[r²SCAN] intermetallic BaMg₃Ir (#221): K_0 = 49 GPa
[r²SCAN] intermetallic Zr₃Zn (#221): K_0 = 97 GPa
[r²SCAN] YNi5Si2 (Immm): K_0 = 165 GPa
[r²SCAN] Sr2BiInO6 (P21/c): K_0 = 134 GPa
[r²SCAN] potassium magnesium chloride (KMgCl₃) (#62): K_0 = 35 GPa
[PET-OMAD-S (machine-learned potential)] Cu3SbTe4 (I-42m): K_0 = 55 GPa
[r²SCAN] magnesium gold nitride (Mg₃AuN) (#221): K_0 = 93 GPa
[r2SCAN+U] TiNiTeO₆ (#149): K_0 = 150 GPa